First-principles data

| crystal | space group | case | functional | result |
|---|---|---|---|---|
| YFeIrSi₂ | I4̄m2 | biaxial ε∥ = +2%, (001) plane | PBEsol | density of states within about 0.2 eV of the Fermi level 0.417 states/eV per atom; energy relative to the unstrained cell 12.38 meV/atom; mean in-plane stress, positive in tension 6.370 GPa |
| TaWMo₃S₁₀ | Cm | 2D slab, number of layers: 2 | LDA | density of states within about 0.2 eV of the Fermi level 0.259 states/eV per atom |
| Hf₂PtH₂ | I4/mmm | - | LDA | density of states within about 0.2 eV of the Fermi level 0.621 states/eV per atom |
| Y₂SbTe | R3m | - | PBEsol | density of states within about 0.2 eV of the Fermi level 0.607 states/eV per atom; mean Fermi velocity 3.526 10⁵ m/s; shear modulus (Hill average) 35.21 GPa; Young's modulus (Hill average) 89.39 GPa; elastic constant C11 97.53 GPa; elastic constant C12 39.03 GPa |
| ScZr₅Zn₄ | P4/mmm | - | PBEsol | density of states within about 0.2 eV of the Fermi level 0.758 states/eV per atom; shear modulus (Hill average) 37.80 GPa; Young's modulus (Hill average) 101.0 GPa; elastic constant C11 135.8 GPa; elastic constant C12 80.26 GPa; elastic constant C13 93.36 GPa |
| V₅Cr₄ | I4/mmm | (100) slab, 8.7 Å thick film | HSE06 | density of states within about 0.2 eV of the Fermi level 0.678 states/eV per atom |
| FeSi-type RhSn | - | - | HSE03 | density of states within about 0.2 eV of the Fermi level 0.213 states/eV per atom |
| IrCu₅ | R32 | biaxial ε∥ = -2.25%, (101̄0) plane | PBEsol | density of states within about 0.2 eV of the Fermi level 0.469 states/eV per atom; energy relative to the unstrained cell 9.762 meV/atom; mean in-plane stress, positive in tension -5.532 GPa |
| Ti₂NiSi₂ | P4/mbm | keeping the Ti₂IrSi₂ lattice | optB88-vdW | density of states within about 0.2 eV of the Fermi level 0.629 states/eV per atom |
| Ta₃W₄Mo₂ | P3̄m1 | (101̄0) slab, 7.8 Å thick film | SCAN+rVV10 | density of states within about 0.2 eV of the Fermi level 0.872 states/eV per atom |
| Y2AsTe | R-3m | on the lattice of Sc2AsTe | OFR2 | density of states within about 0.2 eV of the Fermi level 0.317 states/eV per atom; mean Fermi velocity 7.218 10⁵ m/s |
| BiSbAs₂ | R3m | +0.5% [11̄00] uniaxial strain | HSE06+D3(BJ) | density of states within about 0.2 eV of the Fermi level 0.132 states/eV per atom; energy relative to the unstrained cell 0.171 meV/atom; uniaxial stress, positive in tension 0.405 GPa |